DFT results

CaLa5Ag6 [Cmmm] by DFT (r2SCAN) => E_hull 9 meV atom⁻¹, cohesive energy 3.52 eV per atom, density of states at the Fermi level 0.78 per eV per atom, unrenormalised electronic heat capacity coefficient 22.0 mJ/(mol K²), ρ 6.99 g/cc